Simulation summary

formula; symmetry; method; formation energy from the elements [eV per atom]
tetragonal ordered GaP0.75As0.25; P-4m2; DFT-PBEsol; -0.37
triclinic Na4Fe5O10; P1; r²SCAN+U; -1.71